Ti2GeSiO8 (space group I-4) | DFT-r2SCAN | unit cell volume (24 atoms) 220.5 Å³
Pt$_{3}$PdGeSi$_{3}$ (space group Pm) | SCAN | unit cell volume (Z = 1) 119.9 Å³ | volume per atom 14.99 Å³
HfV$_{2}$O$_{7}$ (space group Pa-3) | r2SCAN+U | unit cell volume 699.2 Å³ | number of atoms in the cell 40
ZnZrO3 (space group R3c) | DFT-r2SCAN | unit cell volume (hexagonal axes, 30 atoms) 350.4 Å³